DFT results

Within PET-OMat-S (machine-learned potential), Al2CdNi3 in P4/mmm, no. 123 is found to have a conventional cell volume (6 atoms) of 78.58 Å³.
Rh5NiPt4Co4 in Pm, no. 6 was studied in SevenNet-l3i5 (machine-learned potential), where its volume of the conventional unit cell (14 atoms) equals 189.7 Å³ and its volume per atom equals 13.55 Å³.
TiBe2N2 in P6_3/mmc, no. 194 was studied in r²SCAN, where its volume of the unit cell (Z = 2) equals 75.70 Å³.
Within r²SCAN, VFe3 in P42/mnm is found to have a conventional cell volume (Z = 4) of 193.4 Å³.
Within HSE, NiRbSe2 in I-4m2, no. 119 is found to have a conventional cell volume of 209.3 Å³ and a number of atoms in the cell of 8.
AlSc2B6 in Pbam, no. 55 was studied in r²SCAN, where its unit cell volume (36 atoms) equals 342.4 Å³.
Within r²SCAN, Ga4Si in P6_3/mmc, no. 194 is found to have a unit cell volume of 209.5 Å³, a number of atoms in the cell of 10 and a volume per atom of 20.95 Å³.
Within r²SCAN, Ti2ZrPb3O9 in Cmmm, no. 65 is found to have a volume of the unit cell (30 atoms) of 390.3 Å³.
Within r²SCAN, AlGa3Zn4Ca2 in P-4m2, no. 115 is found to have a unit cell volume of 187.6 Å³, a number of atoms in the cell of 10 and a volume per atom of 18.76 Å³.
Within HSE, SnSr2Te3Se in Ama2, no. 40 is found to have a unit cell volume of 1009 Å³, a number of formula units Z of 4 and a volume per atom of 36.03 Å³.
Within GGA-PBEsol, Ta3Sr2Ba2NaO12 in Fmmm, no. 69 is found to have a unit cell volume of 1091 Å³ and a number of formula units Z of 4.
LiPbSb2 in P-3m1 was studied in r²SCAN, where its volume of the conventional unit cell (4 atoms) equals 106.0 Å³.
Within vdW-DF3-opt1, YScZnAg in F-43m is found to have a volume of the unit cell of 330.2 Å³ and a number of formula units Z of 4.
Within r²SCAN, Na2SiSe3 in C2/m, no. 12 is found to have a volume of the conventional unit cell of 675.6 Å³ and a number of atoms in the cell of 24.
Within r2SCAN+U, ZnMnSiO4 in Cmcm is found to have a volume of the unit cell (Z = 4) of 306.9 Å³.
Cd3SeTe2 in C222, no. 21 was studied in bond-order (force field) (remark: doubtful: it relaxed to a cell whose proportions differ from the given one's by over 8%), where its unit-cell volume equals 339.1 Å³ and its number of atoms in the cell equals 12.
Within r²SCAN, CoRuW2 in P4/mmm, no. 123 is found to have a unit cell volume of 55.50 Å³ and a number of formula units Z of 1.
Y2GeSi2 in Immm, no. 71 was studied in r²SCAN, where its unit cell volume equals 207.5 Å³, its number of formula units Z equals 2 and its volume per atom equals 20.75 Å³.
Al11AuMg17 in Cm, no. 8 was studied in r²SCAN, where its unit cell volume (Z = 2) equals 1132 Å³.
PbTiZrS2 in Cmcm, no. 63 was studied in DFT-LDA, where its unit cell volume (20 atoms) equals 393.9 Å³ and its volume per atom equals 19.70 Å³.
GaInSe3 in P3m1, no. 156 was studied in r2SCAN+rVV10, where its cell volume (5 atoms) equals 126.5 Å³ and its volume per atom equals 25.31 Å³.
Within optB88-vdW, beryllium silicon nitride (BeSiN2) in P-6m2, no. 187 is found to have a cell volume V of 39.30 Å³ and a number of formula units Z of 1.
Al2GaAs3 in I-4m2, no. 119 was studied in r²SCAN, where its volume of the conventional unit cell equals 274.1 Å³ and its number of atoms in the cell equals 12.
Within r2SCAN+rVV10, C5H2AgN5 in Pna21 is found to have a volume of the conventional unit cell of 568.4 Å³ and a number of atoms in the cell of 52.